DFT results

When a neutral vacancy on the Rh sublattice in Sn$_3$Rh$_6$SrSb [P$\bar{6}$m2, No. 187] (3k site at (0.21, 0.79, 0.5), Rh-rich conditions) is calculated with r2SCAN, the unrelaxed E$_{form}$ is 0.91 eV and the change in total magnetic moment is 0.0 μB.

When VKCl$_4$ [I$\bar{4}$, No. 82] is calculated with r2SCAN+U+rVV10, the convex hull distance ΔE$_{hull}$ is 100 meV per atom and the mass per unit volume is 2.31 g cm⁻³.

We ran r2SCAN+rVV10 on K$_2$SeS$_2$ [Cmc2$_1$, No. 36] and found that its calculated band gap is 1.30 eV.

We ran EAM (force field) on Ag$_2$Pd$_3$ [P4/mmm, No. 123] (+2% biaxial strain in (001), no Poisson relaxation) and found that its elastic strain energy is 11.51 meV per atom and its half-trace of the in-plane stress tensor (compression negative) is 5.552 GPa.

When ScFeF$_6$ [R$\bar{3}$, No. 148] is calculated with MACE-MPA-0 (machine-learned potential), the cell volume per atom is 15.3 Å³/atom.

We ran r2SCAN+rVV10 on sillenite Bi$_{12}$SiO$_{20}$(100) covered by orthorhombic ScAlN$_2$(010) [wurtzite (10-10)], coincidence cell 2 and found that its work of separation is 1.78 J/m^2 and its shortest distance across the interface is 1.98 Å.

When FeBaAsO [P4/nmm, No. 129] is calculated with r2SCAN + spin-orbit coupling, the orbital moment per Fe atom (M ∥ c) is 0.067 μB, the m$_{orb}$(Fe) for M ∥ a is 0.069 μB and the m$_{orb}$(O) for M ∥ a is 0.003 μB.

When Cu$_2$Ca$_4$SrN$_4$ [P4/ncc, No. 130] is calculated with r2SCAN, the E$_g$ (r2SCAN, no SOC) is 0.47 eV.

We ran r2SCAN+rVV10 with HSE06 band edges on rock-salt MgO(100) grown on cubic GaSb(110) and found that its valence band discontinuity ΔE$_v$ (positive if higher in MgO) is -2.03 eV and its conduction band discontinuity ΔE$_c$ (positive if higher in MgO) is 4.05 eV.

We ran HSE06 + spin-orbit coupling on p-type carriers in CaSi$_2$B$_2$O$_8$ [P$\bar{1}$, No. 2] and found that its thermoelectric power (TEP) at 900 K with doping of 1e+18 per cubic centimetre is 752 μV/K, its thermoelectric power (TEP) at 900 K with doping of 1e+19 per cubic centimetre is 553 μV/K, its thermoelectric power (TEP) at 900 K with doping of 1e+20 per cubic centimetre is 355 μV/K and its thermoelectric power (TEP) at 900 K with doping of 1e+21 per cubic centimetre is 160 μV/K.

When PbCrTcO6 [P312] is calculated with r2SCAN shifted to the HSE06 gap, the calculated offset of the absorption onset above the band gap is 0.27 eV, the absorption threshold for vertical transitions at α = 10 μm⁻¹ is 1.12 eV and the ideal solar cell efficiency for a 0.5 μm thick absorber with direct absorption only is 13.1 %.

When yttrium orthoferrite [Imma, No. 74] is calculated with PBEsol, the density of states within about 0.2 eV of the Fermi energy is 0.736 states/eV per atom, the spin polarization near E$_F$ is -67.76 % and the max. atomic spin moment m$_s$ is 2.480 μB.

When V$_2$NiSe$_4$ [P$\bar{3}$m1, No. 164] is calculated with r2SCAN+rVV10, the convex hull distance ΔE$_{hull}$ is 69 meV per atom, the cohesive energy is 4.41 eV per atom and the mass per unit volume is 5.96 g cm⁻³.

We ran r2SCAN on TiNb3O6 [R-3] and found that its κ$_{lat}$ along the highest-conductivity axis (T = 300 K, r²SCAN) is 13.00 W/(m K).

When Ir$_3$ZrB$_4$ [P6$_3$/m, No. 176] is calculated with r2SCAN, the modulus of rigidity (G) is 114 GPa, the Young's modulus is 301 GPa, the Poisson's ratio (μ) is 0.32, the mass per unit volume is 13.4 g cm⁻³, the hydrostatic bulk modulus is 275 GPa and the elastic anisotropy index Aᵁ is 0.24.

When Cu2AuAlS4 [I-42m] is calculated with r2SCAN, the hydrostatic bulk modulus is 86.4 GPa.